Computed values

Task: estimate the r2SCAN result for NaBe2AlO4 [R-3m, no. 166].
Answer: magnetic moment 0.00 μB per formula unit

Q: What does r2SCAN give for Li7TaO4F4 [I4/mmm, no. 139]?
A: The magnetic moment is 0.00 μB/formula unit.

Q: What does r2SCAN give for YHf3N4 [P63/mmc, no. 194]?
A: The total spin moment is 0.00 μB per formula unit.

Task: estimate the r2SCAN result for Hf3Ni4As4 [Immm, no. 71].
Answer: net magnetic moment per formula unit 0.00 μB

Q: What does r2SCAN give for Lu2MgTe4 [Fd-3m, no. 227]?
A: The total magnetic moment is 0.00 μB/formula unit.

Q: What does r2SCAN give for Y3Ir3Al [Cmcm]?
A: The net magnetic moment is 0.00 μB per formula unit.

Q: What does r2SCAN give for Co3Ga [P63/mmc, no. 194]?
A: The magnetic moment is 4.98 μB per formula unit.

Q: What does r2SCAN give for YMn6Ga2Al4 [Amm2, no. 38]?
A: The net moment per formula unit is 0.00 μB.

Task: estimate the r2SCAN result for V2Co2Pt [P4/mbm, no. 127].
Answer: net magnetic moment 0.00 μB/formula unit

Task: estimate the r²SCAN+D3 result for half-Heusler TiCoSb.
Answer: net magnetic moment per formula unit 0.00 μB

Task: estimate the r²SCANh result for Li3SbS4 [I-42m, no. 121].
Answer: net magnetic moment per formula unit 0.00 μB

Task: estimate the r²SCAN+rVV10 result for (As4SeS2)(As4S3)2 [P-1, no. 2].
Answer: total spin moment per formula unit 0.00 μB

Task: estimate the r2SCAN result for ScNi3Ge2 [P63/mmc, no. 194].
Answer: total magnetic moment 0.00 μB per formula unit

Q: What does r²SCAN+rVV10 give for BaB2O4 [C2, no. 5]?
A: The total magnetic moment per formula unit is 0.00 μB.

Task: estimate the r²SCAN+D4 result for Hg2SbBr [Pmma].
Answer: net magnetic moment per formula unit 0.00 μB

Q: What does r²SCAN+rVV10 give for YCuMnGe2 [I-4m2, no. 119]?
A: The net moment is 3.70 μB/formula unit.